Compound & Symmetry & Functional & Remark & Result & measured \\
\hline
rock-salt cesium fluoride & Fm-3m & DFT (PBE) & - & ΔE_f -2.64 eV/atom & formation enthalpy -530.8 kJ/mol (B1, 298 K) \\
AlCu2Zn3 & Fddd & DFT (r2SCAN) & - & real part of the dielectric function at 633 nm -22; ε_2 at 633 nm 26 & - \\
SnGeTeSe glass (atomic ratio Sn:Ge:Te:Se = 14:23:32:31) & - & r2SCAN+rVV10 & a learned potential made the glass & mass density ρ_m 5.23 g cm⁻³ & - \\
MnRu2 & Cm & DFT (r2SCAN) & - & mean Bader atomic volume of manganese 10.8 Å3; mean Bader atomic volume of ruthenium 14.8 Å3 & - \\